Computed values

1. spinel CdAl2Se4: DFT (r2SCAN) η_Q(Se) 0.00
2. BaRu4Sb12 [Im-3]: DFT (r2SCAN) η_Q(Sb) 0.58, absolute value of eQV_zz/h at the antimony nucleus 238 MHz, highest Sb NQR frequency 67.4 MHz
3. Hf3Ti2Ir3 [P63/mcm]: DFT (r2SCAN) η_Q(Hf) 0.96, Ti-site V_zz 3.09 ×10²¹ V/m², η_Q(Ti) 0.00
4. As2 Ir2 La1 [P4/nmm, No. 129]: DFT (r2SCAN) η_Q(La) 0.00
5. F1 Ge1 La1 Rh1 [P4/nmm, No. 129]: DFT (r2SCAN) η_Q(Ge) 0.00, absolute value of eQV_zz/h at the germanium nucleus 6.26 MHz, highest Ge NQR frequency 1.04 MHz, F-site V_zz 0.93 ×10²¹ V/m², η_Q(F) 0.00
6. Ca2 Cu1 Zn1 [P4/mmm, No. 123]: DFT (r2SCAN) η_Q(Zn) 0.00, absolute value of eQV_zz/h at the zinc nucleus 0.814 MHz, highest Zn NQR frequency 0.244 MHz
7. F6 Hg2 Mg2 S1 [Fd-3m, No. 227]: DFT (r2SCAN) η_Q(F) 0.18
8. Be1 Hg1 Te2 [I-42d, No. 122]: r2SCAN+rVV10 η_Q(Be) 0.00, absolute value of eQV_zz/h at the beryllium nucleus 0.055 MHz, highest Be NQR frequency 0.027 MHz, Te-site V_zz -8.28 ×10²¹ V/m², η_Q(Te) 0.26
9. BaPdPtAl2 [P4/nmm]: DFT (r2SCAN) η_Q(Ba) 0.00, Pd-site V_zz 11.5 ×10²¹ V/m², η_Q(Pd) 0.00
10. Ga1 Se4 Ta4 Te4 [F-43m, No. 216]: r2SCAN+rVV10 η_Q(Te) 0.00, Se-site V_zz 0.10 ×10²¹ V/m², η_Q(Se) 0.00
11. Au3 Pd4 Zr1 [I4/mmm, No. 139]: DFT (r2SCAN) η_Q(Zr) 0.00, Pd-site V_zz -6.45 ×10²¹ V/m², η_Q(Pd) 0.04